First-principles data

Task: estimate the LDA result for a Bi substitutional on Te (6-fold site) in Te<sub>4</sub>O<sub>9</sub> [R-3, no. 148] (1 in 8).
Answer: calculated widest gap near the Fermi level 1.324 eV and calculated gap between filled and empty levels 0.000 eV

Task: estimate the r²SCAN result for Sc4Co3Zn [P4/mmm].
Answer: magnetisation 0.14 T and spin polarisation at Fermi level 14 %

Q: What does r2SCAN+rVV10 give for BaAg<sub>2</sub>SiTe<sub>2</sub>Se<sub>2</sub> [C2, no. 5]?
A: The shear modulus is 13.8 GPa, the Young's modulus is 36.3 GPa, the Poisson ratio is 0.31, the density is 5.80 g/cm³, the hydrostatic bulk modulus is 29.7 GPa and the universal anisotropy index is 1.3.

Task: estimate the HSE result for ZrPN3 [C2/c].
Answer: calculated band gap 3.2 eV

Task: estimate the r2SCAN+rVV10 result for Sn<sub>3</sub>P<sub>2</sub>Se<sub>6</sub> [P-3, no. 147].
Answer: states at the Fermi level per eV per atom of its element (Sn 5s) 0.001, states at the Fermi level per eV per atom of its element (Sn 5p) 0.019, states at the Fermi level per eV per atom of its element (P 3p) 0.008 and states at the Fermi level per eV per atom of its element (Se 4p) 0.004

Q: What does r²SCAN give for In<sub>2</sub>Al<sub>2</sub>BP<sub>5</sub> [Cm, no. 8] (+1.2% biaxial strain in the (010) plane)?
A: The volume is 21 Å³ per atom.

Q: What does r2SCAN+rVV10 give for C<sub>4</sub>H<sub>6</sub>O<sub>4</sub> [P2<sub>1</sub>/c, no. 14]?
A: The formation energy is -0.7 eV per atom.

Q: What does PET-OMat-S (machine-learned potential) give for Sn4SiGe3 [R3m]?
A: The lowest optical phonon at the zone centre (negative if imaginary) is 21.84 cm⁻¹.

Task: estimate the r2SCAN+rVV10 result for Ca3PbSnAs2Se2 [R-3m].
Answer: magnetic moment 0.0 μB per atom

Q: What does r²SCAN give for LaNiGa<sub>11</sub> [C2/m, no. 12]?
A: The plasma frequency is 5.39 eV, the rms Fermi velocity is 7.42 ×10⁵ m/s, the resistivity times mean free path is 13.5 ×10⁻¹⁶ Ω m², the lowest plasma frequency is 4.87 eV, the highest plasma frequency is 5.71 eV and the resistivity times mean free path along best axis is 12.5 ×10⁻¹⁶ Ω m².

Task: estimate the r²SCAN result for CaCuPu<sub>2</sub>O<sub>8</sub> [Cmmm, no. 65].
Answer: magnetisation 0.22 T

Task: estimate the r²SCAN result for CuZn(SeO3)2 [P21/c].
Answer: nearest neighbours (Se–O) 1.71 Å, nearest neighbours (Zn–O) 1.93 Å and nearest neighbours (Cu–O) 1.97 Å

Q: What does r²SCAN give for Y<sub>3</sub>Au<sub>4</sub>In<sub>2</sub> [Amm2, no. 38]?
A: The states at Fermi level with spin-orbit coupling is 0.58 per eV per atom.

Q: What does r2SCAN shifted to the HSE06 gap give for RbBiGeO<sub>4</sub> [P2<sub>1</sub>/m, no. 11]?
A: The refractive index at long wavelengths is 1.83, the electronic permittivity is 3.33, the refractive index at 589 nm is 1.87, the birefringence at long wavelengths is 0.056, the birefringence at 589 nm is 0.065 and the Abbe number is 27.

Task: estimate the r2SCAN with spin–orbit coupling result for electrons in Ca3MgSe4 [P4/mmm].
Answer: highest power factor over relaxation time (with a coefficient of at least 100 microvolt per K, 300 K) 5.0 ×10¹⁰ W/(m K² s) and highest power factor over relaxation time (with a coefficient of at least 100 microvolt per K, 600 K) 16 ×10¹⁰ W/(m K² s)

Q: What does r²SCAN give for Ti<sub>3</sub>BeB<sub>5</sub> [P-62m, no. 189]?
A: The shear modulus is 243 GPa and the Young's modulus is 542 GPa.

Task: estimate the r2SCAN+rVV10 result for P4/mmm MnPt(110) on F-43m AlP(110).
Answer: shortest distance across 2.33 Å and interface dipole -0.17 eV

Q: What does OFR2 give for BaAgCuAs<sub>2</sub> [I-4m2, no. 119]?
A: The formation energy is -0.5 eV per atom.

Task: estimate the HSEsol result for In<sub>2</sub>Ga<sub>2</sub>AsP<sub>2</sub>Sb [P2, no. 3] (at 1 GPa).
Answer: calculated band gap 0.6 eV

Task: estimate the HSE result for Li<sub>4</sub>NiPdO<sub>6</sub> [C2, no. 5].
Answer: calculated band gap 2.7 eV

Task: estimate the r2SCAN+rVV10 shifted to the HSE06 gap result for BiBr<sub>2</sub>Cl [C2/m, no. 12].
Answer: refractive index at 589 nm (at 45° from c) 2.24, refractive index at 589 nm (along b) 2.29 and refractive index at 589 nm (at 25° from a) 2.40

Q: What does r²SCAN give for baddeleyite-type TaNO (+1.6% biaxial strain in the (010) plane)?
A: The static dielectric constant is 26.

Q: What does HSE give for BaPbHfZrO6 [F-43m] (remark: doubtful)?
A: The hole mass (harmonic mean over directions) is 1.512 m_e.

Q: What does r²SCAN give for Ca<sub>2</sub>Cu<sub>3</sub>AuGa<sub>4</sub> [P-4m2, no. 115]?
A: The states at the Fermi level is 0.42 per eV per atom.